Calculated properties

r²SCAN+D3(BJ) run on Ti2Sn3S7Se3 (P3m1) finished: lowest optical-branch frequency at the BZ center (negative for an imaginary mode) = 15.00 cm⁻¹
r²SCAN+rVV10 run on niobium vanadium oxide (NbV3O10) (P-4m2), (102) slab, O-terminated, with O (out of VO3), a half-occupied layer of O, NbO2 (out of NbO3), V (out of VO) and O beneath, from the bulk band edges finished: surface ionization potential (IP) = 8.45 eV
r²SCAN+rVV10 run on Ba2MgAg3Bi4 intermetallic (P-4m2) finished: ε_1 at 633 nm = 10, dielectric loss factor ε″ at 633 nm wavelength = 17
r²SCAN+rVV10 with HSE06 band edges run on P63mc BeO (0001)A with a Pnma LaFeO3 (110) overlayer finished: valence band offset (LaFeO3 relative to BeO) = 4.52 eV, conduction band offset (LaFeO3 relative to BeO) = -1.41 eV
r2SCAN run on rutile TiO2 (P42/mnm), interstitial H next to interstitial H (remark: sensitive to the host's soft mode) finished: E_b (energy cost of separating the pair) for (H(i)–H(i))^•• formed from H(i)^• + H(i)^• = 0.02 eV
r2SCAN run on skutterudite CoSb3 finished: specific heat (300 K) = 0.225 kJ/(kg K)
HSE06 run on TiHfGaAl intermetallic (Pmmm) finished: bulk modulus B_0 = 120 GPa
a fit to the RPA's screening (on r²SCAN's bands) run on Ga(NO2)(NO3)4 (C2) finished: screening wavenumber = 1.40 Å⁻¹
PBEsol run on MgHgGe2As4 (I-4), +1.2% uniaxial strain along [001] finished: lowest optical-branch frequency at the BZ center (negative for an imaginary mode) = 37.16 cm⁻¹
r²SCAN+rVV10 run on La8As3NSe4 (R-3m) finished: reflectivity (450 nm) = 27 %, reflectivity (550 nm) = 23 %, reflectivity (633 nm) = 15 %, reflectivity (650 nm) = 14 %
r2SCAN run on BaPtSn3 intermetallic (I4mm) finished: electronic density of states near the Fermi level (within about 0.2 eV) = 0.322 states/eV per atom
r²SCAN+rVV10 with HSE06 band edges run on Fm-3m CaS (100) with a P42/nmc HfO2 (001) overlayer finished: valence band offset (HfO2 relative to CaS) = -2.99 eV, conduction band offset (HfO2 relative to CaS) = -0.0817 eV
r2SCAN run on Mg16Al12Sn intermetallic (Cm) finished: unscreened plasma frequency = 3.81 eV, square root of the mean-square Fermi velocity = 5.63 ×10⁵ m/s, product of electrical resistivity ρ and carrier mean free path λ = 21.4 ×10⁻¹⁶ Ω m², plasma frequency along the direction where it is lowest = 3.71 eV, largest principal plasma frequency = 3.91 eV, ρλ along the most favorable axis = 19.9 ×10⁻¹⁶ Ω m²
r²SCAN+rVV10 run on gamma-NaAsSe2 (Pc) finished: formation enthalpy = -0.64 eV/atom
r2SCAN run on palladium telluride (PdTe) (R3m), (10-11) slab, Te-terminated, with Pd beneath finished: WF = 4.90 eV
r2SCAN run on MgZr2Ir2 (P4/mbm) finished: unscreened plasma frequency = 4.04 eV, square root of the mean-square Fermi velocity = 4.14 ×10⁵ m/s, product of electrical resistivity ρ and carrier mean free path λ = 13.6 ×10⁻¹⁶ Ω m², plasma frequency along the direction where it is lowest = 3.50 eV, largest principal plasma frequency = 4.28 eV, ρλ along the most favorable axis = 12.4 ×10⁻¹⁶ Ω m²